| compound | symmetry | theory | magnetization M [μB/atom] |
|---|---|---|---|
| BiSCl (bismuth sulfochloride) | P2_1/m | optB86b-vdW | 0.00 |